First-principles data

With r2SCAN+rVV10 shifted to the HSE06 gap, we obtain for C9H10ClCuNO3P (P-1) a refractive index at 589 nm for light polarized at 21° to b of 1.62, a RI at 589 nm (vibration direction 7° from a) of 1.97 and a refractive index (589 nm, 26° from c) of 2.13.